DFT results

We ran r2SCAN on the orthorhombic Sn5CaSr2 (111) surface (space group Cmcm, #63) and found that its vacuum work function is 3.11 eV.

We ran r2SCAN on MgTeO4 (space group P21/c) (at 600 K) and found that its third-order force as a percentage of the second-order force for classical thermal displacements is 18, its percentage share of four-phonon interactions in the scattering of heat-conducting phonons is 7 and its off-diagonal contribution to lattice thermal conductivity in percent is 5.

We ran r2SCAN on rhombohedral TaK3SeTe3 (space group R3m, #160) (under uniaxial strain of +0.8% in the [1-100] direction) and found that its average volume per atom is 38.0 Å³ per atom.

We ran SevenNet-l3i5 (machine-learned potential) on MgSc2Sn2 (space group P4/mbm) and found that its average volume per atom is 23.6 Å³ per atom.

We ran HSE06 on triclinic BiIn3ZnTe4 (space group P1, #1) and found that its density ρ is 5.848 g/cm³, its mean nearest-neighbour distance is 2.749 angstrom, its a-axis lattice constant is 6.352 angstrom, its b lattice parameter is 7.764 angstrom, its c is 7.779 angstrom and its mean distance d_avg of the 4 nearest atoms from the Bi site is 2.846 angstrom.

When Ruddlesden-Popper Ti3Ca4O10 is calculated with r²SCAN+U, the bulk modulus K is 168 GPa.

We ran r2SCAN on monoclinic NpK3Si2O8 (space group C2/m, #12) and found that its energy above hull (E_hull) is 44 meV atom⁻¹, its cohesive energy of the solid is 5.58 eV per atom, its density ρ is 4.20 g/cm³ and its heat of formation with spin-orbit effects included is -2.804 eV per atom.

When the F_S defect in monoclinic zirconium trisulphide (space group P2_1/m, #11) (2e Wyckoff site, (x, y, z) = (0.74, 0.25, 0.45)) is calculated with r²SCAN+rVV10 with HSE06 band edges (remark: further charges may be stable), the E(1+/0) - E_VBM is 1.86 eV and the E_CBM - E(1+/0) is 0.12 eV.

We ran r²SCAN+rVV10 on fcc Au (111) on top of orthorhombic NiGe (101) and found that its work of separation per unit area is 2.44 J/m2, its minimum atom–atom distance between film and substrate is 2.52 angstrom and its contact potential is 0.550 eV.

We ran PBEsol on cubic PtAuTiMg (space group F-43m, #216) and found that its wavenumber of the lowest-lying optical phonon at the Brillouin zone centre (negative if imaginary) is 57.94 1/cm.

When C4H14N2O6S2Zn (space group C2/c) is calculated with r²SCAN+rVV10 shifted to the HSE06 gap, the static refractive index n(0) is 1.59, the ε∞ is 2.52, the real refractive index (589 nm) is 1.60, the zero-frequency electronic birefringence Δn(0) is 0.046, the birefringence value (Δn) at λ = 589 nm is 0.048 and the Abbe number is 56.

We ran r2SCAN on Ta5WAs2 (space group Immm) and found that its mean interband ε″ (800–2500 nm) is 34.